Calculated properties

When CaNiIn4 (Cmcm) is calculated with DFT (r2SCAN), the energy above hull is 14 meV/atom, the cohesive energy is 3.10 eV/atom, the states at Fermi level is 0.33 per eV per atom, the unenhanced Sommerfeld coefficient is 4.74 mJ/(mol K²) and the density is 6.90 g/cm³.